Simulation summary

Q: What does HSE06 give for the (110) surface of orthorhombic CuCoF$_{4}$ [Cmmm] (F-terminated, with Cu beneath, from the bulk band edges)?
A: The surface electron affinity is 5.03 eV.

Q: What does r2SCAN+D3(BJ)-ATM give for the (010) surface of monoclinic GaAlB$_{2}$P$_{4}$ [Cm] (8.7-Å-thick slab)?
A: The surface electron affinity is 4.65 eV.

Q: What does HSE06 give for the (110) surface of InGaN2 [Pmc21] (ending in InGaN2 over InGaN2, from the bulk band edges)?
A: The surface electron affinity is 4.18 eV.

Task: estimate the HSE06 result for the (101) surface of BaCuV2O7 [Pnma] (ending in 2 O over Cu, V, 2 O and 2 O, from the bulk band edges).
Answer: surface electron affinity 5.24 eV